{"formula": "CaLa3Bi4", "sg": "Pm-3m", "xc": "r2SCAN+rVV10", "E_above_hull [meV/atom]": 65, "atomisation energy per atom [eV/atom]": 4.28, "electronic DOS g(EF) [per eV per atom]": 0.57, "band value of the electronic specific heat coefficient [mJ/(mol K²)]": 10.80, "crystallographic density Dx [g/cc]": 7.48, "formation energy E_f calculated with spin–orbit coupling (SOC) [eV/atom]": -1.173}
{"formula": "La2NF", "sg": "R-3m", "xc": "r2SCAN meta-GGA", "E_above_hull [meV/atom]": 60, "atomisation energy per atom [eV/atom]": 5.66, "electronic DOS g(EF) [per eV per atom]": 0.31, "band value of the electronic specific heat coefficient [mJ/(mol K²)]": 2.96, "crystallographic density Dx [g/cc]": 7.04}
{"formula": "Sr2Pt3ZnSn4", "sg": "P-4m2, No. 115", "xc": "r2SCAN meta-GGA", "E_above_hull [meV/atom]": 23, "atomisation energy per atom [eV/atom]": 4.27, "electronic DOS g(EF) [per eV per atom]": 0.39, "band value of the electronic specific heat coefficient [mJ/(mol K²)]": 9.3, "crystallographic density Dx [g/cc]": 9.28, "formation energy E_f calculated with spin–orbit coupling (SOC) [eV/atom]": -0.734}
{"formula": "silver fluoride (AgF)", "sg": "Cmcm, No. 63", "xc": "r2SCAN meta-GGA", "E_above_hull [meV/atom]": 11, "atomisation energy per atom [eV/atom]": 3.02, "electronic DOS g(EF) [per eV per atom]": 0.07, "band value of the electronic specific heat coefficient [mJ/(mol K²)]": 0.32, "crystallographic density Dx [g/cc]": 7.50, "measured": "AgF (Fm-3m): cohesive energy = 136 kcal/mol, or 2.95 eV per atom (six-coordinate structure); AgF (rock salt (B1), Fm-3m): density = 7.076 g/cm³"}
{"formula": "CaCuP2", "sg": "Fmm2, No. 42", "xc": "r2SCAN meta-GGA", "E_above_hull [meV/atom]": 97, "atomisation energy per atom [eV/atom]": 3.88, "electronic DOS g(EF) [per eV per atom]": 0.42, "band value of the electronic specific heat coefficient [mJ/(mol K²)]": 3.92, "crystallographic density Dx [g/cc]": 3.83}
{"formula": "Ba6Pt3Ag", "sg": "P21/m, No. 11", "xc": "r2SCAN meta-GGA", "E_above_hull [meV/atom]": 31, "atomisation energy per atom [eV/atom]": 3.86, "electronic DOS g(EF) [per eV per atom]": 0.64, "band value of the electronic specific heat coefficient [mJ/(mol K²)]": 15.0, "crystallographic density Dx [g/cc]": 6.57, "formation energy E_f calculated with spin–orbit coupling (SOC) [eV/atom]": -0.601}
{"formula": "Ba3Hg2P4", "sg": "C2/m, No. 12", "xc": "r2SCAN+rVV10", "E_above_hull [meV/atom]": 28, "atomisation energy per atom [eV/atom]": 3.39, "electronic DOS g(EF) [per eV per atom]": 0.08, "band value of the electronic specific heat coefficient [mJ/(mol K²)]": 1.71, "crystallographic density Dx [g/cc]": 6.32, "formation energy E_f calculated with spin–orbit coupling (SOC) [eV/atom]": -0.918}
{"formula": "HfMn", "sg": "Fd-3m, No. 227", "xc": "r2SCAN meta-GGA", "E_above_hull [meV/atom]": 13, "atomisation energy per atom [eV/atom]": 4.93, "electronic DOS g(EF) [per eV per atom]": 0.72, "band value of the electronic specific heat coefficient [mJ/(mol K²)]": 3.38, "crystallographic density Dx [g/cc]": 11.03, "formation energy E_f calculated with spin–orbit coupling (SOC) [eV/atom]": -0.136}
{"formula": "La3AgSi2", "sg": "Pnma, No. 62", "xc": "r2SCAN meta-GGA", "E_above_hull [meV/atom]": 34, "atomisation energy per atom [eV/atom]": 4.62, "electronic DOS g(EF) [per eV per atom]": 0.38, "band value of the electronic specific heat coefficient [mJ/(mol K²)]": 5.40, "crystallographic density Dx [g/cc]": 5.81}
{"formula": "ZrPd4Zn5", "sg": "P4/mmm, No. 123", "xc": "r2SCAN meta-GGA", "E_above_hull [meV/atom]": 42, "atomisation energy per atom [eV/atom]": 3.47, "electronic DOS g(EF) [per eV per atom]": 0.39, "band value of the electronic specific heat coefficient [mJ/(mol K²)]": 9.1, "crystallographic density Dx [g/cc]": 9.48}
{"formula": "Y8GaAs3Se4", "sg": "R-3m", "xc": "r2SCAN meta-GGA", "E_above_hull [meV/atom]": 8, "atomisation energy per atom [eV/atom]": 5.25, "electronic DOS g(EF) [per eV per atom]": 0.25, "band value of the electronic specific heat coefficient [mJ/(mol K²)]": 9.3, "crystallographic density Dx [g/cc]": 5.57}
{"formula": "Y4InC2S", "sg": "P-6m2, No. 187", "xc": "r2SCAN meta-GGA", "E_above_hull [meV/atom]": 65, "atomisation energy per atom [eV/atom]": 5.65, "electronic DOS g(EF) [per eV per atom]": 0.36, "band value of the electronic specific heat coefficient [mJ/(mol K²)]": 6.88, "crystallographic density Dx [g/cc]": 5.15}
{"formula": "Sc5Al2Te2", "sg": "Cmce, No. 64", "xc": "r2SCAN meta-GGA", "E_above_hull [meV/atom]": 0.0, "atomisation energy per atom [eV/atom]": 4.38, "electronic DOS g(EF) [per eV per atom]": 0.85, "band value of the electronic specific heat coefficient [mJ/(mol K²)]": 18.00, "crystallographic density Dx [g/cc]": 4.32, "formation energy E_f calculated with spin–orbit coupling (SOC) [eV/atom]": -0.838}
{"formula": "Sr2InBiN", "sg": "P4/mmm, No. 123", "xc": "r2SCAN+rVV10", "E_above_hull [meV/atom]": 91, "atomisation energy per atom [eV/atom]": 3.53, "electronic DOS g(EF) [per eV per atom]": 0.15, "band value of the electronic specific heat coefficient [mJ/(mol K²)]": 1.70, "crystallographic density Dx [g/cc]": 6.59, "formation energy E_f calculated with spin–orbit coupling (SOC) [eV/atom]": -0.750}
{"formula": "LaInBi2", "sg": "P4/mmm, No. 123", "xc": "r2SCAN+rVV10", "E_above_hull [meV/atom]": 88, "atomisation energy per atom [eV/atom]": 3.58, "electronic DOS g(EF) [per eV per atom]": 0.48, "band value of the electronic specific heat coefficient [mJ/(mol K²)]": 4.48, "crystallographic density Dx [g/cc]": 9.03, "formation energy E_f calculated with spin–orbit coupling (SOC) [eV/atom]": -0.588}
{"formula": "Tl4Bi3MnS8", "sg": "R-3m", "xc": "r2SCAN+rVV10", "E_above_hull [meV/atom]": 35, "atomisation energy per atom [eV/atom]": 3.35, "electronic DOS g(EF) [per eV per atom]": 0.29, "band value of the electronic specific heat coefficient [mJ/(mol K²)]": 10.9, "crystallographic density Dx [g/cc]": 7.27, "formation energy E_f calculated with spin–orbit coupling (SOC) [eV/atom]": -0.434}